First-principles data

* PaSiB (space group P6̄m2, No. 187): r2SCAN meta-GGA energy above hull 13 meV/atom, cohesive energy 6.34 eV/atom, states at Fermi level 0.43 per eV per atom, unenhanced Sommerfeld coefficient 3.03 mJ/(mol K²), density 9.88 g/cm³, formation energy with spin-orbit coupling -0.606 eV/atom
* Ti₅NbN₆ (space group C2/m, No. 12): r2SCAN meta-GGA energy above hull 33 meV/atom, cohesive energy 6.69 eV/atom, states at Fermi level 0.43 per eV per atom, unenhanced Sommerfeld coefficient 12.2 mJ/(mol K²), density 5.94 g/cm³
* Sr₂Pd₄In₃ (space group Cmce, No. 64): r2SCAN meta-GGA energy above hull 31 meV/atom, cohesive energy 3.71 eV/atom, states at Fermi level 0.43 per eV per atom, unenhanced Sommerfeld coefficient 9.09 mJ/(mol K²), density 7.97 g/cm³
* CrPd₁₄As (space group Amm2, No. 38): r2SCAN meta-GGA energy above hull 63 meV/atom, cohesive energy 4.07 eV/atom, states at Fermi level 1.14 per eV per atom, unenhanced Sommerfeld coefficient 43.2 mJ/(mol K²), density 11.23 g/cm³
* La₆IrGe₂ (space group P6̄2m, No. 189): r2SCAN meta-GGA energy above hull 66 meV/atom, cohesive energy 4.97 eV/atom, states at Fermi level 1.24 per eV per atom, unenhanced Sommerfeld coefficient 26.28 mJ/(mol K²), density 7.51 g/cm³, formation energy with spin-orbit coupling -0.697 eV/atom
* Sr₈NiAg₂ (space group C2/m, No. 12): r2SCAN+rVV10 energy above hull 77 meV/atom, cohesive energy 2.46 eV/atom, states at Fermi level 0.60 per eV per atom, unenhanced Sommerfeld coefficient 15.5 mJ/(mol K²), density 3.42 g/cm³
* Pd₂RhSe₆ (space group C2/m, No. 12): r2SCAN+rVV10 energy above hull 59 meV/atom, cohesive energy 3.77 eV/atom, states at Fermi level 0.25 per eV per atom, unenhanced Sommerfeld coefficient 5.40 mJ/(mol K²), density 6.80 g/cm³
* MgAg₂ZnGa₂ (space group P2₁/m, No. 11): r2SCAN meta-GGA energy above hull 83 meV/atom, cohesive energy 2.45 eV/atom, states at Fermi level 0.24 per eV per atom, unenhanced Sommerfeld coefficient 3.42 mJ/(mol K²), density 6.75 g/cm³
* SrNi3Au2 (space group P6/mmm): r2SCAN meta-GGA energy above hull 209 meV/atom, cohesive energy 3.95 eV/atom, states at Fermi level 0.71 per eV per atom, unenhanced Sommerfeld coefficient 10.02 mJ/(mol K²), density 10.67 g/cm³, formation energy with spin-orbit coupling -0.203 eV/atom
* Fe₃PdAl₄ (space group P2/m, No. 10): r2SCAN meta-GGA energy above hull 40 meV/atom, cohesive energy 4.43 eV/atom, states at Fermi level 0.36 per eV per atom, unenhanced Sommerfeld coefficient 6.72 mJ/(mol K²), density 6.09 g/cm³
* PtSbP (space group P21/c): r2SCAN meta-GGA energy above hull 104 meV/atom, cohesive energy 4.43 eV/atom, states at Fermi level 0.08 per eV per atom, unenhanced Sommerfeld coefficient 0.57 mJ/(mol K²), density 9.74 g/cm³, formation energy with spin-orbit coupling -0.552 eV/atom
* Zr₂Al₃Si₂ (space group C2/m, No. 12): r2SCAN meta-GGA energy above hull 43 meV/atom, cohesive energy 5.04 eV/atom, states at Fermi level 0.36 per eV per atom, unenhanced Sommerfeld coefficient 6.02 mJ/(mol K²), density 4.54 g/cm³
* SrTi₂Pt₂ (space group I4/mmm, No. 139): r2SCAN meta-GGA energy above hull 25 meV/atom, cohesive energy 5.35 eV/atom, states at Fermi level 0.63 per eV per atom, unenhanced Sommerfeld coefficient 7.40 mJ/(mol K²), density 9.10 g/cm³, formation energy with spin-orbit coupling -0.841 eV/atom
* Mg₂AgGa₅ (space group I4/mmm, No. 139): r2SCAN meta-GGA energy above hull 138 meV/atom, cohesive energy 2.54 eV/atom, states at Fermi level 0.39 per eV per atom, unenhanced Sommerfeld coefficient 7.28 mJ/(mol K²), density 5.69 g/cm³
* MgW4O12 (space group P-42m): r2SCAN+U energy above hull 113 meV/atom, states at Fermi level 0.13 per eV per atom, unenhanced Sommerfeld coefficient 5.1 mJ/(mol K²), density 7.40 g/cm³, states at Fermi level with spin-orbit coupling 0.13 per eV per atom
* Ca2La4Sb3O2 (space group I4/mmm): r2SCAN+rVV10 energy above hull 81 meV/atom, cohesive energy 5.19 eV/atom, states at Fermi level 0.25 per eV per atom, unenhanced Sommerfeld coefficient 6.4 mJ/(mol K²), density 5.65 g/cm³, formation energy with spin-orbit coupling -1.964 eV/atom
* ScPd7Te2 (space group I4/mmm): r2SCAN meta-GGA energy above hull 44 meV/atom, cohesive energy 4.24 eV/atom, states at Fermi level 0.51 per eV per atom, unenhanced Sommerfeld coefficient 12.0 mJ/(mol K²), density 9.55 g/cm³, formation energy with spin-orbit coupling -0.508 eV/atom
* YCo6Zn6 (space group Immm): r2SCAN meta-GGA energy above hull 22 meV/atom, cohesive energy 3.33 eV/atom, states at Fermi level 0.30 per eV per atom, unenhanced Sommerfeld coefficient 9.2 mJ/(mol K²), density 7.89 g/cm³
* Zr3PdAu2Al3 (space group P-62m): r2SCAN meta-GGA energy above hull 0.0 meV/atom, cohesive energy 5.09 eV/atom, states at Fermi level 0.31 per eV per atom, unenhanced Sommerfeld coefficient 6.66 mJ/(mol K²), density 8.66 g/cm³, formation energy with spin-orbit coupling -0.811 eV/atom
* Y2AuSn2 (space group C2/m): r2SCAN meta-GGA energy above hull 98 meV/atom, cohesive energy 4.46 eV/atom, states at Fermi level 0.63 per eV per atom, unenhanced Sommerfeld coefficient 7.35 mJ/(mol K²), density 8.14 g/cm³, formation energy with spin-orbit coupling -0.833 eV/atom
* HfMo₂Al₂ (space group P4/mbm, No. 127): r2SCAN meta-GGA energy above hull 84 meV/atom, cohesive energy 5.25 eV/atom, states at Fermi level 0.31 per eV per atom, unenhanced Sommerfeld coefficient 3.70 mJ/(mol K²), density 8.61 g/cm³, formation energy with spin-orbit coupling -0.293 eV/atom
* Mg₄Zn₃ (space group R3̄, No. 148): r2SCAN meta-GGA energy above hull 54 meV/atom, cohesive energy 1.66 eV/atom, states at Fermi level 0.28 per eV per atom, unenhanced Sommerfeld coefficient 4.69 mJ/(mol K²), density 3.86 g/cm³
* ZrMn2 (space group R-3m): r2SCAN meta-GGA energy above hull 34 meV/atom, cohesive energy 4.19 eV/atom, states at Fermi level 0.80 per eV per atom, unenhanced Sommerfeld coefficient 5.64 mJ/(mol K²), density 6.72 g/cm³
* MnNi2Ir6 (space group P-1): r2SCAN meta-GGA energy above hull 43 meV/atom, cohesive energy 6.22 eV/atom, states at Fermi level 0.88 per eV per atom, unenhanced Sommerfeld coefficient 18.63 mJ/(mol K²), density 18.31 g/cm³, formation energy with spin-orbit coupling -0.091 eV/atom
* Zr₂NbIn (space group P4/mmm, No. 123): r2SCAN meta-GGA energy above hull 42 meV/atom, cohesive energy 5.27 eV/atom, states at Fermi level 0.87 per eV per atom, unenhanced Sommerfeld coefficient 8.24 mJ/(mol K²), density 7.59 g/cm³
* La2Fe2Ge2N (space group C2/m): r2SCAN meta-GGA energy above hull 4 meV/atom, cohesive energy 5.03 eV/atom, states at Fermi level 0.38 per eV per atom, unenhanced Sommerfeld coefficient 6.16 mJ/(mol K²), density 6.86 g/cm³
* BaLa₅Te₆ (space group C2/m, No. 12): r2SCAN+rVV10 energy above hull 24 meV/atom, cohesive energy 5.06 eV/atom, states at Fermi level 0.60 per eV per atom, unenhanced Sommerfeld coefficient 17.0 mJ/(mol K²), density 6.33 g/cm³, formation energy with spin-orbit coupling -1.857 eV/atom
* TiRhCu (space group Pnma, No. 62): r2SCAN meta-GGA energy above hull 34 meV/atom, cohesive energy 5.19 eV/atom, states at Fermi level 0.59 per eV per atom, unenhanced Sommerfeld coefficient 4.14 mJ/(mol K²), density 8.62 g/cm³
* Cu₂ZrGe (space group Cmcm, No. 63): r2SCAN meta-GGA energy above hull 98 meV/atom, cohesive energy 4.72 eV/atom, states at Fermi level 0.33 per eV per atom, unenhanced Sommerfeld coefficient 3.12 mJ/(mol K²), density 8.00 g/cm³
* Rh₃CuIn₂ (space group P4/mmm, No. 123): r2SCAN meta-GGA energy above hull 36 meV/atom, cohesive energy 4.49 eV/atom, states at Fermi level 0.49 per eV per atom, unenhanced Sommerfeld coefficient 6.96 mJ/(mol K²), density 10.97 g/cm³
* La₂Cu₃Zn₆ (space group P6̄2m, No. 189): r2SCAN meta-GGA energy above hull 102 meV/atom, cohesive energy 2.80 eV/atom, states at Fermi level 0.54 per eV per atom, unenhanced Sommerfeld coefficient 14.1 mJ/(mol K²), density 7.11 g/cm³
* Ba₂AuZn₆Al (space group C2/m, No. 12): r2SCAN meta-GGA energy above hull 103 meV/atom, cohesive energy 2.27 eV/atom, states at Fermi level 0.41 per eV per atom, unenhanced Sommerfeld coefficient 9.7 mJ/(mol K²), density 6.44 g/cm³, formation energy with spin-orbit coupling -0.288 eV/atom